{"compound": "Ti2PbN", "space_group": "#166", "method": "r²SCAN", "volume of the conventional unit cell (hexagonal axes, Z = 3) [Å³]": 183.7}
{"compound": "Co4H", "space_group": "#72", "method": "r²SCAN", "volume of the conventional unit cell [Å³]": 183.6, "number of atoms in the cell": 20, "volume per atom [Å³]": 9.180}
{"compound": "TiTaMoIr", "space_group": "#216", "method": "MS-B86bl", "volume of the conventional unit cell (Z = 4) [Å³]": 249.6}
{"compound": "ZrRuCuZn", "space_group": "#47", "method": "rev-vdW-DF2", "volume of the conventional unit cell [Å³]": 61.35, "number of formula units Z": 1}
{"compound": "TaBr4", "space_group": "#12", "method": "r2SCAN+rVV10", "volume of the conventional unit cell (20 atoms) [Å³]": 572.6}
{"compound": "InGaOSe2", "space_group": "#9", "method": "r²SCAN", "remark": "doubtful: it relaxed to a cell whose proportions differ from the given one's by over 8%", "volume of the conventional unit cell [Å³]": 494.6, "number of atoms in the cell": 20, "volume per atom [Å³]": 24.73}
{"compound": "La2Pt2SbAs", "space_group": "#12", "method": "vdW-DF-cx", "volume of the conventional unit cell [Å³]": 564.7, "number of formula units Z": 4}
{"compound": "Al2PAs", "space_group": "#160", "method": "GFN1-xTB (tight binding)", "volume of the conventional unit cell (hexagonal axes) [Å³]": 257.4, "number of formula units Z": 3}
{"compound": "Mg4NiMn3O8", "space_group": "#21", "method": "r2SCAN+U", "volume of the conventional unit cell (Z = 2) [Å³]": 318.1}
{"compound": "Cd2Al2O5", "space_group": "#46", "method": "r2SCAN+D3(BJ)", "volume of the conventional unit cell (36 atoms) [Å³]": 394.8}
{"compound": "SrPbHf2O6", "space_group": "#38", "method": "PET-OMat-S+D3(BJ) (machine-learned potential)", "volume of the conventional unit cell (20 atoms) [Å³]": 278.1}
{"compound": "Mg6AuGa", "space_group": "#139", "method": "OFR2", "volume of the conventional unit cell (Z = 2) [Å³]": 311.3}
{"compound": "ThCuAsSe", "space_group": "#164", "method": "r²SCAN", "volume of the conventional unit cell [Å³]": 201.6, "number of formula units Z": 2, "volume per atom [Å³]": 25.20}
{"compound": "ZrHf2B6", "space_group": "#191", "method": "PET-OMAD-S (machine-learned potential)", "volume of the conventional unit cell [Å³]": 88.81, "number of atoms in the cell": 9}
{"compound": "Na3VO4", "space_group": "#215", "method": "r²SCAN", "volume of the conventional unit cell (Z = 1) [Å³]": 117.2, "volume per atom [Å³]": 14.65}
{"compound": "Sc3IrRuTl", "space_group": "#139", "method": "r²SCAN", "volume of the conventional unit cell (24 atoms) [Å³]": 446.5}
{"compound": "CaMgAu2In2", "space_group": "#164", "method": "r2SCAN+SOC", "volume of the conventional unit cell [Å³]": 133.4, "number of atoms in the cell": 6}
{"compound": "Sn8Si7C", "space_group": "R3m", "method": "MACE-MPA-0 (machine-learned potential)", "volume of the conventional unit cell (hexagonal axes) [Å³]": 1245, "number of atoms in the cell": 48, "volume per atom [Å³]": 25.94}
{"compound": "HfV4C3", "space_group": "#194", "method": "r²SCAN", "volume of the conventional unit cell [Å³]": 178.9, "number of formula units Z": 2}
{"compound": "AgCu5", "space_group": "#38", "method": "EAM (force field)", "volume of the conventional unit cell [Å³]": 154.4, "number of atoms in the cell": 12, "volume per atom [Å³]": 12.87}
{"compound": "NbTcCl6", "space_group": "#5", "method": "r2SCAN+rVV10", "volume of the conventional unit cell (Z = 2) [Å³]": 352.5}
{"compound": "Si3Ge5", "space_group": "#215", "method": "GFN1-xTB (tight binding)", "volume of the conventional unit cell [Å³]": 187.4, "number of formula units Z": 1}
{"compound": "AgBiS2", "space_group": "#166", "method": "optB88-vdW", "volume of the conventional unit cell (hexagonal axes, 12 atoms) [Å³]": 277.6}
{"compound": "IrCu", "space_group": "#166", "method": "r2SCAN+D3(BJ)", "volume of the conventional unit cell (hexagonal axes, 6 atoms) [Å³]": 77.43, "volume per atom [Å³]": 12.90}
{"compound": "CoTa3S6", "space_group": "#182", "method": "PET-OMat-S (machine-learned potential)", "volume of the conventional unit cell [Å³]": 337.8, "number of atoms in the cell": 20}
{"compound": "A15 Nb3Ge", "space_group": "#223", "method": "B3LYP", "volume of the conventional unit cell [Å³]": 139.6, "number of atoms in the cell": 8}
{"compound": "NaAlSi", "space_group": "#129", "method": "WC", "volume of the conventional unit cell (6 atoms) [Å³]": 124.1}
{"compound": "spinel MgIn2O4", "space_group": "Fd-3m", "method": "r²SCAN", "volume of the conventional unit cell [Å³]": 715.1, "number of atoms in the cell": 56}
{"compound": "L12 MnPd3", "space_group": "#221", "method": "PET-OMat-S (machine-learned potential)", "volume of the conventional unit cell [Å³]": 60.23, "number of formula units Z": 1}
{"compound": "BeCu4S5", "space_group": "#160", "method": "MACE-MPA-0 (machine-learned potential)", "volume of the conventional unit cell (hexagonal axes, Z = 3) [Å³]": 518.4}
{"compound": "CaIrIn6", "space_group": "#123", "method": "r²SCAN", "volume of the conventional unit cell [Å³]": 201.0, "number of atoms in the cell": 8, "volume per atom [Å³]": 25.12}
{"compound": "Si3CGe2", "space_group": "#44", "method": "PET-MAD-S 1.6 (machine-learned potential)", "volume of the conventional unit cell (12 atoms) [Å³]": 202.4}